Calculated properties

Calculations on Pd7Se2 (P21/c) with PET-OMat-S (machine-learned potential) yield a cell volume V of 289.6 Å³, a number of atoms in the cell of 18 and a volume per atom of 16.09 Å³.
With EAM (force field), we obtain for TiCu (P-6m2) (remark: doubtful: it relaxed to a cell whose proportions differ from the given one's by over 8%) a cell volume V of 30.13 Å³, a number of atoms in the cell of 2 and a volume per atom of 15.06 Å³.
Calculations on Li3PO2F4 (Amm2) with HSE yield a cell volume V of 251.6 Å³, a number of atoms in the cell of 20 and a volume per atom of 12.58 Å³.
With r²SCAN, we obtain for HfSe3 (P21/m) a cell volume V of 196.6 Å³ and a number of formula units Z of 2.
Calculations on ZnCN2 (R3m) with r²SCAN yield a cell volume V (hexagonal axes, Z = 3) of 146.9 Å³.
Calculations on FeHfZrS5 (C2/m) with r²SCAN+rVV10 yield a cell volume V (32 atoms) of 697.3 Å³.
Calculations on YTiInAl (P4mm) with HSE (remark: not the ground state) yield a cell volume V of 85.96 Å³ and a number of atoms in the cell of 4.
With r²SCAN+rVV10, we obtain for Sr2NiPt (R3m) a cell volume V (hexagonal axes, Z = 3) of 363.8 Å³.
With MACE-MPA-0 (machine-learned potential), we obtain for La3O4Br (P4/mmm) a cell volume V (Z = 1) of 162.5 Å³ and a volume per atom of 20.32 Å³.
Calculations on Sc3Se4 (Cmmm) with r²SCAN yield a cell volume V (Z = 2) of 318.6 Å³ and a volume per atom of 22.76 Å³.
With HISS, we obtain for VPd3 (P63/mmc) a cell volume V of 122.9 Å³ and a number of atoms in the cell of 8.
Calculations on Ca6Ag5Si (Cmmm) with r²SCAN yield a cell volume V (Z = 2) of 590.6 Å³.
Calculations on CaSn2ZnO4 (I4mm) with PBE+D3(BJ) yield a cell volume V of 281.8 Å³ and a number of formula units Z of 2.
With r²SCAN, we obtain for Pt2CuIn (P4/mmm) a cell volume V (4 atoms) of 61.64 Å³.
Calculations on AlBP2 (R3m) with PET-MAD-S 1.6+D3(BJ) (machine-learned potential) yield a cell volume V (hexagonal axes) of 188.1 Å³ and a number of atoms in the cell of 12.
With TM, we obtain for Fe6NiPtN2 (Fm-3m) a cell volume V of 433.7 Å³ and a number of atoms in the cell of 40.
With HISS, we obtain for ScMnCl5 (C2/c) a cell volume V of 808.9 Å³ and a number of formula units Z of 4.
With GGA-PBEsol, we obtain for In4Sb3Bi (Pmm2) a cell volume V of 283.8 Å³ and a number of atoms in the cell of 8.
With GGA-PBEsol, we obtain for β-cristobalite SiO2 (I-42d) a cell volume V of 184.2 Å³ and a number of formula units Z of 4.
With r²SCAN, we obtain for ZnGa3GeP5 (C2221) a cell volume V of 804.0 Å³, a number of formula units Z of 4 and a volume per atom of 20.10 Å³.
With r²SCAN+rVV10, we obtain for Ca2ZrN2 (R-3m) a cell volume V (hexagonal axes, 15 atoms) of 258.4 Å³ and a volume per atom of 17.23 Å³.
With r²SCAN+U, we obtain for Y3MnO6 (C2/c) a cell volume V (Z = 4) of 523.2 Å³.
With PET-OMat-S (machine-learned potential), we obtain for Fe3CoPdNi (Amm2) a cell volume V (Z = 2) of 145.8 Å³.
Calculations on BaPdGeSi2 (I4mm) with r²SCAN yield a cell volume V of 206.3 Å³ and a number of atoms in the cell of 10.
Calculations on Zr5TaPd2Zn4 (I4/mmm) with PET-MAD-S 1.6 (machine-learned potential) yield a cell volume V (24 atoms) of 430.1 Å³ and a volume per atom of 17.92 Å³.
With PET-OMat-S (machine-learned potential), we obtain for ScAgTe2 (P3m1) a cell volume V (Z = 1) of 118.6 Å³ and a volume per atom of 29.66 Å³.
Calculations on LuAlO3 (R-3c) with GGA-PBE yield a cell volume V (hexagonal axes, 30 atoms) of 305.4 Å³.
With r²SCAN+rVV10, we obtain for CuC4N10H10Cl2 (P-1) a cell volume V (27 atoms) of 267.3 Å³.
With GGA-PBEsol, we obtain for Ti3Mg2 (R-3m) a cell volume V (hexagonal axes) of 273.9 Å³ and a number of atoms in the cell of 15.
With MACE-MPA-0 (machine-learned potential), we obtain for FeNi7 (P-6m2) a cell volume V (Z = 1) of 88.04 Å³ and a volume per atom of 11.01 Å³.
Calculations on Sr4Ir2Pt2C3N (Fmmm) with GGA-PBEsol yield a cell volume V (48 atoms) of 913.3 Å³.
With PET-OMat-S (machine-learned potential), we obtain for CsK3Hf4Te8 (R3m) a cell volume V (hexagonal axes) of 1561 Å³ and a number of formula units Z of 3.